Computed values

ZnHgTe2 [P-4m2] was studied in Stillinger-Weber (force field), where its conventional cell volume equals 123.7 Å³ and its number of atoms in the cell equals 4. trigonal Be₂LiKAs₂ [P3̄m1] was studied in r2SCAN, where its cell volume V (6 atoms) equals 113.0 Å³ and its volume per atom equals 18.84 Å³. Ti4CrC2N3 [R3m] was studied in PBEsol, where its conventional cell volume (hexagonal axes, 30 atoms) equals 280.8 Å³. ZrSnSiGeO8 [Pmmm] was studied in r2SCAN, where its cell volume V equals 128.2 Å³ and its number of formula units Z equals 1. Within PBEsol, orthorhombic W₂BiErO₉ [Pnma] is found to have a volume of the conventional unit cell (Z = 4) of 699.9 Å³ and a volume per atom of 13.46 Å³. Within r2SCAN, orthorhombic CdCsP [Cmcm] is found to have a cell volume V of 454.1 Å³ and a number of formula units Z of 4. Within r2SCAN, Ni2IrZn8 [Cmmm] is found to have a volume of the conventional unit cell of 300.5 Å³ and a number of formula units Z of 2. Within r2SCAN, TaNbW2Mo4 [P2/m] is found to have a unit cell volume of 129.6 Å³ and a number of formula units Z of 1.